| Formula | Space group | Method | Width of hyperbolic range [eV] | Mean interband ε2 from 800 to 2500 nm |
|---|---|---|---|---|
| YRh2Ga | R-3m, no. 166 | r2SCAN meta-GGA | 0.00 | 49 |
| Sc2Rh3In | P4/mmm | r2SCAN meta-GGA | 0.00 | 45 |
| Ta3Nb4Rh | P4/mmm | r2SCAN meta-GGA | 0.00 | 60 |
| Mg2RhIn2 | Ibam, no. 72 | r2SCAN meta-GGA | 0.00 | 51 |
| GaSn | Pmmn, no. 59 | r2SCAN meta-GGA | 0.00 | 60 |
| Sc7Mg2 | P-31m | r2SCAN meta-GGA | 0.00 | 40 |
| BaLaIn6 | Pmm2, no. 25 | r2SCAN meta-GGA | 0.00 | 46 |
| Sc2IrAl3 | R-3m, no. 166 | r2SCAN meta-GGA | 0.00 | 38 |